Within r2SCAN meta-GGA, tetragonal ZnScGe$_{2}$ (I4/mmm, no. 139) is found to have an E above hull of 49 meV/atom, a crystal binding energy relative to isolated atoms of 3.73 eV per atom, a D(E$_{F}$) of 0.29 per eV per atom, an unenhanced Sommerfeld coefficient γ of 2.76 mJ/(mol K²) and a volumetric mass density of 6.16 g cm⁻³.

Within r2SCAN meta-GGA, ScRhBi (F-43m) is found to have an E above hull of 0.0 meV/atom, a crystal binding energy relative to isolated atoms of 4.71 eV per atom, a D(E$_{F}$) of 0.86 per eV per atom, an unenhanced Sommerfeld coefficient γ of 6.06 mJ/(mol K²), a volumetric mass density of 9.00 g cm⁻³ and an E$_{form}$ (SOC) of -0.750 eV per atom.

Within r2SCAN meta-GGA, tetragonal CuBiBa$_{2}$O$_{6}$ (I4/mmm, no. 139) is found to have an E above hull of 44 meV/atom, a crystal binding energy relative to isolated atoms of 4.50 eV per atom, a D(E$_{F}$) of 0.06 per eV per atom, an unenhanced Sommerfeld coefficient γ of 1.3 mJ/(mol K²), a volumetric mass density of 7.52 g cm⁻³ and an E$_{form}$ (SOC) of -1.728 eV per atom.

orthorhombic In$_{2}$Ti$_{5}$Mg (Amm2, no. 38) was studied in r2SCAN meta-GGA, where its E above hull equals 25 meV/atom, its crystal binding energy relative to isolated atoms equals 3.90 eV per atom, its D(E$_{F}$) equals 0.47 per eV per atom, its unenhanced Sommerfeld coefficient γ equals 8.96 mJ/(mol K²) and its volumetric mass density equals 5.40 g cm⁻³.

Within r2SCAN meta-GGA, orthorhombic Pd$_{5}$RhSc$_{6}$ (Cmmm, no. 65) is found to have an E above hull of 6 meV/atom, a crystal binding energy relative to isolated atoms of 5.11 eV per atom, a D(E$_{F}$) of 0.59 per eV per atom, an unenhanced Sommerfeld coefficient γ of 16.6 mJ/(mol K²) and a volumetric mass density of 7.09 g cm⁻³.

Within r2SCAN meta-GGA, orthorhombic ZnRhCa$_{3}$ (Pmmn, no. 59) is found to have an E above hull of 36 meV/atom, a crystal binding energy relative to isolated atoms of 2.95 eV per atom, a D(E$_{F}$) of 0.51 per eV per atom, an unenhanced Sommerfeld coefficient γ of 6.00 mJ/(mol K²) and a volumetric mass density of 3.62 g cm⁻³.

Within r2SCAN meta-GGA, MgTa6C3S6 (C2/m) is found to have an E above hull of 0.0 meV/atom, a crystal binding energy relative to isolated atoms of 6.75 eV per atom, a D(E$_{F}$) of 0.23 per eV per atom, an unenhanced Sommerfeld coefficient γ of 8.5 mJ/(mol K²), a volumetric mass density of 8.72 g cm⁻³ and an E$_{form}$ (SOC) of -1.121 eV per atom.

Within r2SCAN meta-GGA, cubic SnRuCoMn (F$\bar{4}$3m, no. 216) is found to have an E above hull of 39 meV/atom, a crystal binding energy relative to isolated atoms of 4.52 eV per atom, a D(E$_{F}$) of 0.31 per eV per atom, an unenhanced Sommerfeld coefficient γ of 2.92 mJ/(mol K²), a volumetric mass density of 9.55 g cm⁻³ and an E$_{form}$ (SOC) of -0.143 eV per atom.

Within r2SCAN meta-GGA, tetragonal AlZn$_{2}$MgLa (I$\bar{4}$m2, no. 119) is found to have an E above hull of 8 meV/atom, a crystal binding energy relative to isolated atoms of 2.82 eV per atom, a D(E$_{F}$) of 0.48 per eV per atom, an unenhanced Sommerfeld coefficient γ of 5.65 mJ/(mol K²) and a volumetric mass density of 5.03 g cm⁻³.

Within r2SCAN meta-GGA, monoclinic In$_{2}$Ba$_{6}$O (P2$_{1}$/c, no. 14) is found to have an E above hull of 25 meV/atom, a crystal binding energy relative to isolated atoms of 3.12 eV per atom, a D(E$_{F}$) of 0.79 per eV per atom, an unenhanced Sommerfeld coefficient γ of 16.74 mJ/(mol K²) and a volumetric mass density of 4.91 g cm⁻³.

Within r2SCAN meta-GGA, tetragonal V$_{2}$Sb (I4/mmm, no. 139) is found to have an E above hull of 0.0 meV/atom, a crystal binding energy relative to isolated atoms of 4.24 eV per atom, a D(E$_{F}$) of 0.38 per eV per atom, an unenhanced Sommerfeld coefficient γ of 2.70 mJ/(mol K²), a volumetric mass density of 6.79 g cm⁻³ and an E$_{form}$ (SOC) of -0.276 eV per atom.

Within r2SCAN meta-GGA, MgGa12Al6 (R-3) is found to have an E above hull of 106 meV/atom, a crystal binding energy relative to isolated atoms of 2.94 eV per atom, a D(E$_{F}$) of 0.37 per eV per atom, an unenhanced Sommerfeld coefficient γ of 16.5 mJ/(mol K²) and a volumetric mass density of 5.24 g cm⁻³.

Within r2SCAN meta-GGA, tetragonal Pd$_{5}$Rh (P4/mmm, no. 123) is found to have an E above hull of 23 meV/atom, a crystal binding energy relative to isolated atoms of 4.30 eV per atom, a D(E$_{F}$) of 1.13 per eV per atom, an unenhanced Sommerfeld coefficient γ of 15.96 mJ/(mol K²) and a volumetric mass density of 11.84 g cm⁻³.

Sr3Ir2In3 (C2/m) was studied in r2SCAN meta-GGA, where its E above hull equals 53 meV/atom, its crystal binding energy relative to isolated atoms equals 3.82 eV per atom, its D(E$_{F}$) equals 0.42 per eV per atom, its unenhanced Sommerfeld coefficient γ equals 7.92 mJ/(mol K²), its volumetric mass density equals 7.26 g cm⁻³ and its E$_{form}$ (SOC) equals -0.459 eV per atom.

LaAg3Al (I4mm) was studied in r2SCAN meta-GGA, where its E above hull equals 86 meV/atom, its crystal binding energy relative to isolated atoms equals 3.46 eV per atom, its D(E$_{F}$) equals 0.69 per eV per atom, its unenhanced Sommerfeld coefficient γ equals 8.10 mJ/(mol K²) and its volumetric mass density equals 7.41 g cm⁻³.

tetragonal CoLaSi (P4/nmm, no. 129) was studied in r2SCAN+rVV10, where its E above hull equals 0.0 meV/atom, its crystal binding energy relative to isolated atoms equals 5.32 eV per atom, its D(E$_{F}$) equals 0.29 per eV per atom, its unenhanced Sommerfeld coefficient γ equals 2.07 mJ/(mol K²) and its volumetric mass density equals 6.35 g cm⁻³.

Within r2SCAN meta-GGA, orthorhombic Ga$_{2}$Pt$_{2}$Pd$_{7}$ (Imm2, no. 44) is found to have an E above hull of 32 meV/atom, a crystal binding energy relative to isolated atoms of 4.50 eV per atom, a D(E$_{F}$) of 0.60 per eV per atom, an unenhanced Sommerfeld coefficient γ of 15.6 mJ/(mol K²), a volumetric mass density of 12.7 g cm⁻³ and an E$_{form}$ (SOC) of -0.342 eV per atom.

Within r2SCAN+rVV10, triclinic LiRbI$_{2}$Br$_{6}$ (P1, no. 1) is found to have an E above hull of 81 meV/atom, a crystal binding energy relative to isolated atoms of 2.15 eV per atom, a D(E$_{F}$) of 0.10 per eV per atom, an unenhanced Sommerfeld coefficient γ of 2.4 mJ/(mol K²), a volumetric mass density of 3.89 g cm⁻³ and an E$_{form}$ (SOC) of -0.727 eV per atom.

Within r2SCAN meta-GGA, tetragonal Pt$_{5}$NiNb (P4/mmm, no. 123) is found to have an E above hull of 50 meV/atom, a crystal binding energy relative to isolated atoms of 6.07 eV per atom, a D(E$_{F}$) of 0.62 per eV per atom, an unenhanced Sommerfeld coefficient γ of 10.15 mJ/(mol K²), a volumetric mass density of 17.19 g cm⁻³ and an E$_{form}$ (SOC) of -0.403 eV per atom.

tetragonal Ga$_{3}$Ni$_{12}$Mo (P4/mmm, no. 123) was studied in r2SCAN meta-GGA, where its E above hull equals 0.0 meV/atom, its crystal binding energy relative to isolated atoms equals 4.60 eV per atom, its D(E$_{F}$) equals 0.44 per eV per atom, its unenhanced Sommerfeld coefficient γ equals 16.5 mJ/(mol K²) and its volumetric mass density equals 9.37 g cm⁻³.

orthorhombic NiBa$_{2}$Si$_{3}$ (Fmmm, no. 69) was studied in r2SCAN meta-GGA, where its E above hull equals 71 meV/atom, its crystal binding energy relative to isolated atoms equals 4.27 eV per atom, its D(E$_{F}$) equals 0.70 per eV per atom, its unenhanced Sommerfeld coefficient γ equals 9.90 mJ/(mol K²) and its volumetric mass density equals 4.68 g cm⁻³.

Within r2SCAN meta-GGA, rhombohedral SnCo$_{3}$Mg$_{2}$ (R$\bar{3}$m, no. 166) is found to have an E above hull of 134 meV/atom, a crystal binding energy relative to isolated atoms of 3.47 eV per atom, a D(E$_{F}$) of 0.35 per eV per atom, an unenhanced Sommerfeld coefficient γ of 4.92 mJ/(mol K²), a volumetric mass density of 6.14 g cm⁻³ and an E$_{form}$ (SOC) of 0.004 eV per atom.

Within r2SCAN meta-GGA, tetragonal GaZnPt$_{6}$ (P4/mmm, no. 123) is found to have an E above hull of 15 meV/atom, a crystal binding energy relative to isolated atoms of 5.21 eV per atom, a D(E$_{F}$) of 0.75 per eV per atom, an unenhanced Sommerfeld coefficient γ of 14.16 mJ/(mol K²), a volumetric mass density of 18.25 g cm⁻³ and an E$_{form}$ (SOC) of -0.379 eV per atom.

CePdGa3 (Cmcm) was studied in r2SCAN meta-GGA, where its E above hull equals 0.0 meV/atom, its crystal binding energy relative to isolated atoms equals 4.09 eV per atom, its D(E$_{F}$) equals 0.44 per eV per atom, its unenhanced Sommerfeld coefficient γ equals 5.25 mJ/(mol K²) and its volumetric mass density equals 7.83 g cm⁻³.

Within r2SCAN meta-GGA, orthorhombic In$_{5}$Au$_{3}$Y$_{2}$ (Cmc2$_{1}$, no. 36) is found to have an E above hull of 13 meV/atom, a crystal binding energy relative to isolated atoms of 3.66 eV per atom, a D(E$_{F}$) of 0.28 per eV per atom, an unenhanced Sommerfeld coefficient γ of 6.7 mJ/(mol K²), a volumetric mass density of 9.85 g cm⁻³ and an E$_{form}$ (SOC) of -0.635 eV per atom.

tetragonal VTiCu$_{6}$Se$_{8}$ (P$\bar{4}$m2, no. 115) was studied in r2SCAN meta-GGA, where its E above hull equals 0.0 meV/atom, its crystal binding energy relative to isolated atoms equals 3.92 eV per atom, its D(E$_{F}$) equals 0.57 per eV per atom, its unenhanced Sommerfeld coefficient γ equals 21.6 mJ/(mol K²) and its volumetric mass density equals 5.21 g cm⁻³.

Within r2SCAN meta-GGA, V3Zn2N (P4132) is found to have an E above hull of 0.0 meV/atom, a crystal binding energy relative to isolated atoms of 4.27 eV per atom, a D(E$_{F}$) of 0.27 per eV per atom, an unenhanced Sommerfeld coefficient γ of 3.84 mJ/(mol K²) and a volumetric mass density of 7.13 g cm⁻³.

Within r2SCAN meta-GGA, hexagonal Al$_{2}$RhLa$_{6}$ (P$\bar{6}$2m, no. 189) is found to have an E above hull of 60 meV/atom, a crystal binding energy relative to isolated atoms of 4.39 eV per atom, a D(E$_{F}$) of 1.19 per eV per atom, an unenhanced Sommerfeld coefficient γ of 25.29 mJ/(mol K²) and a volumetric mass density of 6.06 g cm⁻³.

Within r2SCAN meta-GGA, tetragonal Ir$_{2}$NiScB (P4/mmm, no. 123) is found to have an E above hull of 62 meV/atom, a crystal binding energy relative to isolated atoms of 6.51 eV per atom, a D(E$_{F}$) of 0.12 per eV per atom, an unenhanced Sommerfeld coefficient γ of 1.35 mJ/(mol K²), a volumetric mass density of 12.54 g cm⁻³ and an E$_{form}$ (SOC) of -0.661 eV per atom.

orthorhombic Rh$_{5}$Zr$_{2}$Si (Pbam, no. 55) was studied in r2SCAN meta-GGA, where its E above hull equals 0.0 meV/atom, its crystal binding energy relative to isolated atoms equals 6.38 eV per atom, its D(E$_{F}$) equals 0.43 per eV per atom, its unenhanced Sommerfeld coefficient γ equals 8.08 mJ/(mol K²) and its volumetric mass density equals 10.03 g cm⁻³.

CuMnPtS4 (Imma) was studied in r2SCAN meta-GGA, where its E above hull equals 0.0 meV/atom, its crystal binding energy relative to isolated atoms equals 4.14 eV per atom, its D(E$_{F}$) equals 0.08 per eV per atom, its unenhanced Sommerfeld coefficient γ equals 1.33 mJ/(mol K²), its volumetric mass density equals 5.96 g cm⁻³ and its E$_{form}$ (SOC) equals -0.620 eV per atom.

cubic RhCo$_{3}$ (Pm$\bar{3}$m, no. 221) was studied in r2SCAN meta-GGA, where its E above hull equals 18 meV/atom, its crystal binding energy relative to isolated atoms equals 4.90 eV per atom, its D(E$_{F}$) equals 0.81 per eV per atom, its unenhanced Sommerfeld coefficient γ equals 7.64 mJ/(mol K²) and its volumetric mass density equals 9.76 g cm⁻³.